DFT results

Q: What does DFT (r2SCAN) give for Os3Ta5C (#193)?
A: The volume of the unit cell is 276.5 Å³ and the number of formula units Z is 2.

Q: What does DFT-PBEsol give for LaBiSc2O6 (P4/mmm)?
A: The volume of the unit cell is 130.8 Å³ and the number of formula units Z is 1.

Q: What does DFT (r2SCAN) give for Ir4CaB4 (#137)?
A: The volume of the unit cell is 213.8 Å³ and the number of formula units Z is 2.

Task: estimate the DFT (r2SCAN) result for AgMg3Li (#63).
Answer: volume of the unit cell 382.0 Å³ and number of atoms in the cell 20

Q: What does PET-MAD-S 1.6 (machine-learned potential) give for NbZrGe4 (#22)?
A: The volume of the unit cell is 410.6 Å³ and the number of atoms in the cell is 24.

Q: What does WC give for Mg6Te5Se (#12)?
A: The volume of the unit cell (Z = 2) is 608.2 Å³.

Q: What does r²SCAN+U give for Na3In3CrO8 (R-3m)?
A: The volume of the unit cell (hexagonal axes, Z = 3) is 568.4 Å³ and the volume per atom is 12.63 Å³.

Q: What does DFT (r2SCAN) give for ReO3-type UO3?
A: The volume of the unit cell is 70.96 Å³, the number of formula units Z is 1 and the volume per atom is 17.74 Å³.

Task: estimate the r²SCANh result for SrMg3GeN4 (Cm).
Answer: volume of the unit cell (Z = 2) 234.4 Å³

Task: estimate the DFT (r2SCAN) result for WVSb (#129).
Answer: volume of the unit cell 113.8 Å³ and number of formula units Z 2

Q: What does DFT (LDA) give for Th (#225)?
A: The volume of the unit cell (4 atoms) is 119.8 Å³.

Q: What does r²SCAN+SOC give for GaCuRhCa2 (#44)?
A: The volume of the unit cell (10 atoms) is 205.2 Å³.